MnPtZn intermetallic (space group Imm2) was studied in r²SCAN, where its plasma frequency equals 3.67 eV, its rms Fermi velocity equals 4.59 ×10⁵ m/s, its resistivity times mean free path equals 17.9 ×10⁻¹⁶ Ω m², its lowest plasma frequency equals 2.03 eV, its highest plasma frequency equals 4.64 eV and its resistivity times mean free path along best axis equals 12.0 ×10⁻¹⁶ Ω m².

Within r2SCAN+rVV10, cesium rubidium copper arsenide (CsRbCuAs) (space group Ama2) is found to have an energy above hull of 12 meV/atom, a cohesive energy of 2.62 eV/atom and a density of 4.61 g/cm³.

Within anisotropic Eliashberg theory in r2SCAN, α-ThSi2-type LaSi2 is found to have a superconducting temperature by anisotropic Eliashberg theory in r2SCAN, with any correction for spin-orbit coupling of 1.9 K.

strontium lead manganese bromide (SrPb2MnBr8) (space group P2/m) was studied in r2SCAN+U+rVV10, where its energy above hull equals 59 meV/atom, its density equals 4.92 g/cm³ and its formation energy with spin-orbit coupling equals -1.340 eV/atom.

Within r2SCAN+rVV10, Ca4Te3S (space group P2/c) is found to have an energy above hull of 45 meV/atom, a cohesive energy of 4.45 eV/atom, a density of 4.03 g/cm³ and a formation energy with spin-orbit coupling of -2.015 eV/atom.

Within r²SCAN, sodium cobalt sulfide (Na6CoS4) (space group P6_3mc) is found to have a shear modulus of 16.1 GPa, a Young's modulus of 41.8 GPa, a Poisson ratio of 0.30, a density of 2.32 g/cm³, a hydrostatic bulk modulus of 34.5 GPa and a universal anisotropy index of 0.06.

CoC4N2H4Br2 (space group Cmmm) was studied in r2SCAN+rVV10, where its largest spin moment on one atom equals 2.553 μB.

Within r2SCAN+rVV10, C10H17NO5S (space group P-1) is found to have a distance to the next valence band of 0.07 eV.

Hf3TaMn4 intermetallic (space group P4/mmm) was studied in TM, where its density of states within about 0.2 eV of the Fermi level equals 0.973 states/eV per atom, its spin polarisation near the Fermi level equals -57.40 % and its largest spin moment on one atom equals 0.829 μB.

Within r2SCAN with HSE06 band edges, a C-for-P substitution in Zn2GeSiP4 (space group I-4) (defect formation energy minimized over growth conditions) is found to have a formation energy with Fermi level at valence band top (charge 0) of 2.69 eV and a formation energy with Fermi level at valence band top (charge -1) of 2.73 eV.

Within r2SCAN+rVV10, Tl6SI4 (space group P4/mnc) is found to have a formation energy of -0.65 eV/atom. As measured, it has a formation enthalpy of -595.1 kJ/mol (298 K, EMF).

calcium platinum germanide (Ca2PtGe3) (space group Cm) was studied in r²SCAN, where its states at the Fermi level equals 0.24 per eV per atom.

ZnCaSbF (space group P4/nmm) was studied in r²SCAN, where its rms displacement along one axis at 0 K (Ca) equals 0.056 Å, its rms displacement along one axis at 0 K (Zn) equals 0.052 Å, its rms displacement along one axis at 0 K (Sb) equals 0.041 Å and its rms displacement along one axis at 0 K (F) equals 0.065 Å.

Within r2SCAN+rVV10, GaZnAsS (space group R3m) is found to have a bulk modulus of 76 GPa.

Within r²SCAN, yttrium tungsten nitride (YWN3) (space group Pm) (300 K) is found to have a frequency below which heat is carried (50%) of 71 cm-1 and a frequency below which heat is carried (90%) of 172 cm-1.

PdK2S8O26 (010) (space group P-1) (top layer O, then O and O) was studied in r²SCAN, where its surface energy equals 0.08 J/m2.